Calculated properties

## Tl3Sc3HfS8 (R-3m)
r²SCAN results
electron DOS effective mass: 1.4 m_0
conduction band effective density of states N_c at 300 K: 4.1e+19 cm⁻³
energy distance from the lowest conduction band to the next: 0.10 eV
effective mass of holes: 0.41 m_0
hole density-of-states effective mass: 0.56 m_0
effective density of states for holes at T = 300 K: 1.1e+19 cm⁻³

## monoclinic NaZnO (C2/m, no. 12)
r²SCAN results
electron DOS effective mass: 1.4 m_0
conduction band effective density of states N_c at 300 K: 4e+19 cm⁻³
energy distance from the lowest conduction band to the next: 2.70 eV
effective mass of holes: 0.74 m_0
hole density-of-states effective mass: 2.5 m_0
effective density of states for holes at T = 300 K: 9.6e+19 cm⁻³

## triclinic MgCr₂O₂(PO₄)₂ (P1, no. 1)
r2SCAN+U results
electron DOS effective mass: 4.8 m_0
conduction band effective density of states N_c at 300 K: 2.6e+20 cm⁻³
energy separation to the next conduction band of the same spin: 0.16 eV
exchange splitting between the conduction band minima of the two spin channels: 1.93 eV
effective mass of holes: 0.46 m_0
hole density-of-states effective mass: 1.4 m_0

## orthorhombic C₂H₅O₅P (P2₁2₁2₁, no. 19)
r2SCAN+rVV10 results
electron DOS effective mass: 14 m_0
conduction band effective density of states N_c at 300 K: 1.3e+21 cm⁻³
energy distance from the lowest conduction band to the next: 0.00 eV
effective mass of holes: 37 m_0
hole density-of-states effective mass: 31 m_0
effective density of states for holes at T = 300 K: 4.3e+21 cm⁻³

## orthorhombic NaSr₃Sb₂H (Immm, no. 71)
r2SCAN+rVV10 results
electron DOS effective mass: 1.5 m_0
conduction band effective density of states N_c at 300 K: 4.5e+19 cm⁻³
energy distance from the lowest conduction band to the next: 0.30 eV
effective mass of holes: 0.39 m_0
hole density-of-states effective mass: 1.5 m_0
effective density of states for holes at T = 300 K: 4.8e+19 cm⁻³

## CsHfS3 (C2/c)
r2SCAN+rVV10 results
electron DOS effective mass: 3.0 m_0
conduction band effective density of states N_c at 300 K: 1.3e+20 cm⁻³
energy distance from the lowest conduction band to the next: 0.02 eV
effective mass of holes: 9.6 m_0
hole density-of-states effective mass: 8.7 m_0
effective density of states for holes at T = 300 K: 6.4e+20 cm⁻³

## rhombohedral Tl₂TmInBr₆ (R3, no. 146)
r2SCAN+rVV10 results
electron DOS effective mass: 4.1 m_0
conduction band effective density of states N_c at 300 K: 2.1e+20 cm⁻³
energy distance from the lowest conduction band to the next: 0.61 eV
effective mass of holes: 1.6 m_0
hole density-of-states effective mass: 2.3 m_0
effective density of states for holes at T = 300 K: 8.5e+19 cm⁻³

## orthorhombic Tl₂BaUCl₈ (Pmmm, no. 47)
r2SCAN+rVV10 results
electron DOS effective mass: 13 m_0
conduction band effective density of states N_c at 300 K: 1.1e+21 cm⁻³
energy separation to the next conduction band of the same spin: 0.00 eV
exchange splitting between the conduction band minima of the two spin channels: 0.94 eV
effective mass of holes: 3.2 m_0
hole density-of-states effective mass: 1.7 m_0

## hexagonal barium monoxide (P6₃/m, no. 176)
r2SCAN+rVV10 results
electron DOS effective mass: 0.59 m_0
conduction band effective density of states N_c at 300 K: 1.1e+19 cm⁻³
energy distance from the lowest conduction band to the next: 1.25 eV
effective mass of holes: 2.1 m_0
hole density-of-states effective mass: 3.4 m_0
effective density of states for holes at T = 300 K: 1.6e+20 cm⁻³

## monoclinic Ga₂V₄O₉ (C2/c, no. 15)
r2SCAN+U results
electron DOS effective mass: 6.6 m_0
conduction band effective density of states N_c at 300 K: 4.2e+20 cm⁻³
energy separation to the next conduction band of the same spin: 0.00 eV
effective mass of holes: 13 m_0
hole density-of-states effective mass: 13 m_0
effective density of states for holes at T = 300 K: 1.2e+21 cm⁻³

## rhombohedral Tl₅BiF₈ (R3̄m, no. 166)
r²SCAN results
electron DOS effective mass: 3.7 m_0
conduction band effective density of states N_c at 300 K: 1.8e+20 cm⁻³
energy distance from the lowest conduction band to the next: 0.00 eV
effective mass of holes: 2.0 m_0
hole density-of-states effective mass: 2.0 m_0
effective density of states for holes at T = 300 K: 7.1e+19 cm⁻³

## monoclinic LiCo₂P₃O₁₀ (P2₁/m, no. 11)
r2SCAN+U results
electron DOS effective mass: 16 m_0
conduction band effective density of states N_c at 300 K: 1.6e+21 cm⁻³
energy separation to the next conduction band of the same spin: 0.00 eV
effective mass of holes: 9.5 m_0
hole density-of-states effective mass: 8.9 m_0
effective density of states for holes at T = 300 K: 6.7e+20 cm⁻³

## monoclinic Rb₃K₂OsO₆ (C2/m, no. 12)
r²SCAN results
electron DOS effective mass: 4.3 m_0
conduction band effective density of states N_c at 300 K: 2.2e+20 cm⁻³
energy separation to the next conduction band of the same spin: 0.05 eV
exchange splitting between the conduction band minima of the two spin channels: 0.21 eV
effective mass of holes: 10 m_0
hole density-of-states effective mass: 9.7 m_0

## Rb2AgVS4 (Fddd)
r2SCAN+rVV10 results
electron DOS effective mass: 5.5 m_0
conduction band effective density of states N_c at 300 K: 3.2e+20 cm⁻³
energy distance from the lowest conduction band to the next: 0.00 eV
effective mass of holes: 1.5 m_0
hole density-of-states effective mass: 2.8 m_0
effective density of states for holes at T = 300 K: 1.2e+20 cm⁻³

## monoclinic Sr₃PoO₆ (P2₁/c, no. 14)
r²SCAN results
electron DOS effective mass: 1.0 m_0
conduction band effective density of states N_c at 300 K: 2.6e+19 cm⁻³
energy distance from the lowest conduction band to the next: 0.00 eV
effective mass of holes: 4.6 m_0
hole density-of-states effective mass: 10 m_0
effective density of states for holes at T = 300 K: 8.1e+20 cm⁻³

## rhombohedral NbHSe₂ (R3m, no. 160)
r2SCAN+rVV10 results
electron DOS effective mass: 2.1 m_0
conduction band effective density of states N_c at 300 K: 7.7e+19 cm⁻³
energy distance from the lowest conduction band to the next: 0.78 eV
effective mass of holes: 1.1 m_0
hole density-of-states effective mass: 2.7 m_0
effective density of states for holes at T = 300 K: 1.1e+20 cm⁻³